Computed values

[DFT (PBE)] SrPbZr2O6 [No. 25]: unit cell volume = 148.2 Å³, number of formula units Z = 1
[DFT (PBEsol)] perite PbBiO2Cl: unit-cell volume = 384.5 Å³, number of atoms in the cell = 20
[DFT (r2SCAN)] ScW4C5 [No. 194]: unit cell volume (20 atoms) = 212.8 Å³, volume per atom = 10.64 Å³
[BLYP] LaNiAl3 [No. 107]: cell volume = 204.7 Å³, number of formula units Z = 2
[Tersoff (force field)] moganite (SiO2): cell volume V = 507.1 Å³, number of atoms in the cell = 36
[DFT (r2SCAN)] YSc2Cu6Al3 [No. 12]: conventional cell volume (24 atoms) = 374.4 Å³
[optB86b-vdW] SrCaBr4 [P2/c]: cell volume V = 412.1 Å³, number of formula units Z = 2
[DFT (PBEsol)] HfTiSe4 [I41/amd]: unit cell volume = 602.4 Å³, number of atoms in the cell = 24, volume per atom = 25.10 Å³
[DFT (PBE)] AlPO4 [No. 82]: volume of the unit cell (Z = 2) = 189.7 Å³
[DFT (r2SCAN)] CdSnS2 [R-3m]: unit cell volume (hexagonal axes, 12 atoms) = 269.8 Å³
[DFT (r2SCAN)] AgGe2SiP4 [No. 42]: unit cell volume = 650.6 Å³, number of atoms in the cell = 32
[optB86b-vdW] RbKLiAs [P21/m]: unit cell volume (8 atoms) = 252.0 Å³, volume per atom = 31.50 Å³
[DFT (PBEsol)] CdZn3Te3Se [No. 25]: unit-cell volume = 222.6 Å³, number of atoms in the cell = 8
[hybrid DFT (HSE06)] GaAl3P3Sb [No. 156]: cell volume = 179.9 Å³, number of atoms in the cell = 8
[rev-vdW-DF2] Hf4SbTe3 [P-6m2]: conventional cell volume = 187.2 Å³, number of atoms in the cell = 8, volume per atom = 23.40 Å³
[hybrid DFT (HSE06)] Pt10CuNi [No. 44] (remark: doubtful): unit cell volume = 356.9 Å³, number of atoms in the cell = 24
[DFT (r2SCAN)] BeHgZnSe3 [No. 44]: conventional cell volume = 273.0 Å³, number of atoms in the cell = 12
[DFT (r2SCAN)] GdPt [No. 62]: unit cell volume = 180.7 Å³, number of formula units Z = 4
[rVV10] C2H6Mg [No. 14]: conventional cell volume (36 atoms) = 307.6 Å³, volume per atom = 8.543 Å³
[DFT (PBEsol)] AgGa5Te8 [No. 111]: unit cell volume (14 atoms) = 421.7 Å³
[r2SCAN+rVV10] (NO)(PF6) [No. 205]: cell volume (Z = 8) = 830.9 Å³
[DFT (PBEsol)] B2 LiMg [No. 221]: cell volume V (2 atoms) = 39.75 Å³
[DFT (r2SCAN)] calcite-type ZnCO3: unit cell volume (hexagonal axes, 30 atoms) = 281.4 Å³
[r2SCAN+rVV10] RbPdAuS2 [No. 12]: cell volume (Z = 4) = 491.2 Å³, volume per atom = 24.56 Å³
[Stillinger-Weber (force field)] Zn3SSeTe [No. 44]: unit cell volume (12 atoms) = 286.1 Å³
[DFT (PBE)] InBNAs [No. 160]: volume of the unit cell (hexagonal axes) = 184.0 Å³, number of formula units Z = 3, volume per atom = 15.33 Å³
[AM05] ScHfAuZn [No. 99]: volume of the conventional unit cell (4 atoms) = 72.75 Å³
[DFT (r2SCAN)] CaSiN2 [No. 122]: volume of the unit cell (Z = 4) = 191.5 Å³
[DFT-LDA] fluorite-type PbF2: conventional cell volume (Z = 4) = 196.3 Å³
[HSEsol] NaAg4Zn7In4Te16 [I-4]: volume of the unit cell (Z = 2) = 1973 Å³, volume per atom = 30.83 Å³
[hybrid DFT (HSE06)] Ta2VCo [No. 71] (remark: doubtful): unit cell volume (Z = 2) = 124.7 Å³
[vdW-DF3-opt2] PdZr2S4 [Cm]: unit cell volume = 289.9 Å³, number of formula units Z = 2